Task: estimate the G₀W₀@r²SCAN result for Ca3Si2O7 (Ima2).
Answer: theoretical spin-orbit-corrected G0W0 minimum direct gap 7.81 eV and lowest direct bandgap relative to the fundamental bandgap (one-shot GW with spin-orbit interaction) 0.05 eV

Q: What does G₀W₀@r²SCAN (with r²SCAN's spin-orbit coupling added) give for SnS2 (R-3m, rhombohedral)?
A: The theoretical spin-orbit-corrected G0W0 minimum direct gap is 2.73 eV and the lowest direct bandgap relative to the fundamental bandgap (one-shot GW with spin-orbit interaction) is 0.25 eV.

Q: What does G₀W₀@r²SCAN (with r²SCAN's spin-orbit coupling added) give for ScLa3O6 (R-3, rhombohedral)?
A: The theoretical spin-orbit-corrected G0W0 minimum direct gap is 6.50 eV and the lowest direct bandgap relative to the fundamental bandgap (one-shot GW with spin-orbit interaction) is 0.00 eV.

Q: What does G₀W₀@r²SCAN (with r²SCAN's spin-orbit coupling added) give for Y6TeO12 (R-3, rhombohedral)?
A: The theoretical spin-orbit-corrected G0W0 minimum direct gap is 5.70 eV and the lowest direct bandgap relative to the fundamental bandgap (one-shot GW with spin-orbit interaction) is 0.14 eV.

Q: What does G₀W₀@r²SCAN (with r²SCAN's spin-orbit coupling added) give for Cd2Mg2Te3Se (C2, monoclinic)?
A: The theoretical spin-orbit-corrected G0W0 minimum direct gap is 2.62 eV and the lowest direct bandgap relative to the fundamental bandgap (one-shot GW with spin-orbit interaction) is 0.00 eV.

Q: What does G₀W₀@r²SCAN (with r²SCAN's spin-orbit coupling added) give for AuK4I3 (Cmmm, orthorhombic)?
A: The theoretical spin-orbit-corrected G0W0 minimum direct gap is 5.41 eV and the lowest direct bandgap relative to the fundamental bandgap (one-shot GW with spin-orbit interaction) is 0.00 eV.

Q: What does G₀W₀@r²SCAN (with r²SCAN's spin-orbit coupling added) give for MgTe (F-43m, cubic)?
A: The theoretical spin-orbit-corrected G0W0 minimum direct gap is 3.92 eV and the lowest direct bandgap relative to the fundamental bandgap (one-shot GW with spin-orbit interaction) is 0.00 eV.

Q: What does G₀W₀@r²SCAN (with r²SCAN's spin-orbit coupling added) give for BiGa2S4 (P4/nnc)?
A: The theoretical spin-orbit-corrected G0W0 minimum direct gap is 2.96 eV and the lowest direct bandgap relative to the fundamental bandgap (one-shot GW with spin-orbit interaction) is 0.12 eV.

Q: What does G₀W₀@r²SCAN (with r²SCAN's spin-orbit coupling added) give for BeAl2SbAsTe (P3m1)?
A: The theoretical spin-orbit-corrected G0W0 minimum direct gap is 1.33 eV and the lowest direct bandgap relative to the fundamental bandgap (one-shot GW with spin-orbit interaction) is 0.00 eV.

Q: What does G₀W₀@r²SCAN (with r²SCAN's spin-orbit coupling added) give for Cd3Te2S (P3m1)?
A: The theoretical spin-orbit-corrected G0W0 minimum direct gap is 0.94 eV and the lowest direct bandgap relative to the fundamental bandgap (one-shot GW with spin-orbit interaction) is 0.00 eV.